DFT results

## beta-SnS (Cmcm)
rev-vdW-DF2 results
energy of formation: -0.5 eV/atom
experiment: SnS (Pnma): formation enthalpy = -0.518 eV/atom (298 K)

## KBeAs (Cmcm)
HSE06 results
energy of formation: -0.5 eV/atom

## LiOsAl₂ (Fm3̄m)
r²SCAN results
energy of formation: -0.4 eV/atom

## Ba3Ca2Sb3 (P63/mcm)
PBE results
energy of formation: -1.0 eV/atom

## TaTi₂C₃ (P3̄m1)
PBEsol results
energy of formation: -0.9 eV/atom

## Ni7O8 (Fm-3m)
PBE+U results
energy of formation: -1.1 eV/atom

## Ni4Zn3Al (Im-3m)
PBE results
energy of formation: -0.3 eV/atom

## ScNbMnCo (P4mm)
PBEsol results
energy of formation: -0.2 eV/atom

## Ta₃HfC₄ (Pm3̄m)
r²SCAN results
energy of formation: -0.9 eV/atom

## LaGaO₃ (I4/mcm)
BLYP results
remark: doubtful: it includes the strain energy of another functional's geometry
energy of formation: -2.7 eV/atom

## Li₂NiCu₅ (F222)
r²SCAN results
energy of formation: 0.0 eV/atom

## tetragonal CsO₂
MACE-MPA-0 (machine-learned potential) results
energy of formation: -1.1 eV/atom
experiment: formation enthalpy = -286.2 kJ/mol (single crystal, 298 K)

## La₂NCl (R3̄m)
r²SCAN results
energy of formation: -1.9 eV/atom

## CuReO₄ (Cc)
r²SCAN results
energy of formation: -1.4 eV/atom

## Hf₂SiAs₃ (P4̄m2)
r²SCAN results
energy of formation: -0.8 eV/atom

## LiB (P4̄2m)
r²SCAN results
energy of formation: 0.1 eV/atom

## RhNb3S6 (P6322)
r²SCAN results
energy of formation: -1.2 eV/atom

## LuFeNi₄ (F4̄3m)
r²SCAN results
energy of formation: -0.2 eV/atom

## half-Heusler HfPdSn
PET-OMAD-S (machine-learned potential) results
energy of formation: -0.8 eV/atom

## LiZrRuH₆ (F4̄3m)
r²SCAN results
energy of formation: -0.4 eV/atom

## Sc3SnB (Pm-3m)
r²SCAN results
energy of formation: -0.7 eV/atom

## SrGaSbSe4 (Ama2)
r2SCAN+rVV10 results
energy of formation: -1.0 eV/atom

## PtHg4 (Im-3m)
PBE results
energy of formation: -0.1 eV/atom
experiment: formation enthalpy = -9.1 kcal/mol

## LiZnBO₃ (C222₁)
r²SCAN results
energy of formation: -2.2 eV/atom